Formula, Space group, System, Functional, Remark, Result
A-La2O3, -, Ti_La defect, DD-RSH-CAM, -, donor level (0/+) above E_v 4.21 eV; donor ionization energy (0/+) 2.08 eV; triple acceptor level (3−/2−) above E_v 6.18 eV; triple acceptor level (3−/2−) below E_c 0.11 eV
ErBi2O4Cl, P4/mmm, Bi vacancy, r²SCAN with HSE06 band edges, further charges may be stable; 4f levels left out, triple donor level (2+/3+) above E_v 0.09 eV; triple donor level (2+/3+) below E_c 2.36 eV; double donor level (+/2+) above E_v 0.77 eV; double donor level (+/2+) below E_c 1.68 eV; transition level (2−/+) above E_v 1.07 eV; transition level (2−/+) below E_c 1.38 eV